compound & system & functional & Ead (intact NH₃, r2SCAN) [eV] \\
\hline
L21 GaTaNi₂ & (110) surface plane & r2SCAN & -1.51 \\